Computed values

| crystal | symmetry | functional | result |
|---|---|---|---|
| OsSbS | P2$_{1}$/c, no. 14 | r2SCAN | elastic constant C$_{44}$ 96.6 GPa; elastic constant C$_{55}$ 95.8 GPa; elastic constant C$_{66}$ 120 GPa; elastic constant C$_{15}$ 22.5 GPa; elastic constant C$_{25}$ -17.5 GPa; elastic constant C$_{35}$ -2.5 GPa |
| C$_{6}$H$_{14}$O$_{9}$ | C2/c, no. 15 | r²SCAN+rVV10 | elastic constant C$_{44}$ 10.4 GPa; elastic constant C$_{55}$ 12.4 GPa; elastic constant C$_{66}$ 15.9 GPa; elastic constant C$_{15}$ 11.5 GPa; elastic constant C$_{25}$ 1.8 GPa; elastic constant C$_{35}$ 8.7 GPa |
| In$_{4}$Ca$_{9}$ | I4/m, no. 87 | r2SCAN | elastic constant C$_{11}$ 37.5 GPa; elastic constant C$_{12}$ 25.5 GPa; elastic constant C$_{13}$ 18.2 GPa; elastic constant C$_{33}$ 58.6 GPa; elastic constant C$_{44}$ 21.7 GPa |
| Ga$_{5}$Pd$_{2}$La$_{4}$ | P2/m, no. 10 | r2SCAN | elastic constant C$_{11}$ 93.7 GPa; elastic constant C$_{12}$ 54.2 GPa; elastic constant C$_{13}$ 49.8 GPa; elastic constant C$_{22}$ 70.2 GPa; elastic constant C$_{23}$ 55.1 GPa; elastic constant C$_{33}$ 99.0 GPa |
| Ga$_{4}$Sm$_{9}$ | I4/m, no. 87 | r2SCAN | elastic constant C$_{11}$ 75.9 GPa; elastic constant C$_{12}$ 48.6 GPa; elastic constant C$_{13}$ 31.8 GPa; elastic constant C$_{33}$ 82.6 GPa; elastic constant C$_{44}$ 30.8 GPa; elastic constant C$_{66}$ 34.6 GPa |
| Y$_{15}$GdO$_{24}$ | C2, no. 5 | r²SCAN and HSE06 | elastic constant C$_{11}$ 241 GPa; elastic constant C$_{12}$ 112 GPa; elastic constant C$_{13}$ 92.7 GPa; elastic constant C$_{22}$ 222 GPa; elastic constant C$_{23}$ 113 GPa; elastic constant C$_{33}$ 241 GPa |
| Pd$_{7}$Fe$_{2}$ | Fmmm, no. 69 | r2SCAN | elastic constant C$_{11}$ 229 GPa; elastic constant C$_{12}$ 167 GPa; elastic constant C$_{13}$ 138 GPa; elastic constant C$_{22}$ 226 GPa; elastic constant C$_{23}$ 161 GPa; elastic constant C$_{33}$ 233 GPa |
| HfZr5N5 | C2/m | r2SCAN | elastic constant C$_{46}$ 0.6 GPa |
| SrBi(BF4)F6 | P21/c | r2SCAN | elastic constant C$_{11}$ 47.3 GPa; elastic constant C$_{12}$ 22.9 GPa; elastic constant C$_{13}$ 5.8 GPa; elastic constant C$_{22}$ 54.7 GPa; elastic constant C$_{23}$ 19.8 GPa; elastic constant C$_{33}$ 47.2 GPa |
| Sr4Cu3In | Pmm2 | r2SCAN | elastic constant C$_{44}$ 17.8 GPa; elastic constant C$_{55}$ 18.8 GPa; elastic constant C$_{66}$ 17.6 GPa |
| BiTeSe$_{4}$ | P2/m, no. 10 | r²SCAN+rVV10 | elastic constant C$_{11}$ 41.0 GPa; elastic constant C$_{12}$ 25.3 GPa; elastic constant C$_{13}$ 23.9 GPa; elastic constant C$_{22}$ 73.7 GPa; elastic constant C$_{23}$ 26.9 GPa; elastic constant C$_{33}$ 71.6 GPa |
| Sc2Pt4AlSi | Amm2 | r2SCAN | elastic constant C$_{44}$ 102 GPa; elastic constant C$_{55}$ 57.9 GPa; elastic constant C$_{66}$ 88.6 GPa |